First-principles data

compound; space group; theory; result
Bi2BrISe2; Pmn2_1, #31; rev-vdW-DF2; conventional cell volume (12 atoms) 390.3 Å³
PdBrCl; Cc; rev-vdW-DF2; conventional cell volume (12 atoms) 302.2 Å³
K2O6TaZr; Fm-3m, #225; MS2; "conventional cell volume 546.5 Å³; number of atoms in the cell 40"
Cd2SeTe; P3m1, #156; MACE-MPA-0 (machine-learned potential); conventional cell volume (4 atoms) 134.0 Å³
AuGa; P2_13, #198; PET-OMAD-S (machine-learned potential); "conventional cell volume 136.1 Å³; number of formula units Z 4; volume per atom 17.01 Å³"
EuO4Sc2; Fd-3m, #227; DFT (r2SCAN); conventional cell volume (Z = 8) 781.2 Å³
CaCu3O4; Pm-3n, #223; DFT (r2SCAN); "conventional cell volume 170.4 Å³; number of atoms in the cell 16"
Si(CN2)2; Pn-3m; hybrid DFT (HSE06); "conventional cell volume (14 atoms) 292.5 Å³; volume per atom 20.89 Å³"
Na2O5PY; P4/nmm, #129; DFT (r2SCAN); "conventional cell volume (18 atoms) 231.5 Å³; volume per atom 12.86 Å³"
rock-salt SSc; -; optB88-vdW; "conventional cell volume 141.8 Å³; number of formula units Z 4; volume per atom 17.72 Å³"
sinhalite (AlBMgO4); -; hybrid DFT (HSE06); conventional cell volume (Z = 4) 241.6 Å³
Cu2Ge4NbV; P4mm, #99; DFT (r2SCAN); "conventional cell volume 116.3 Å³; number of formula units Z 1"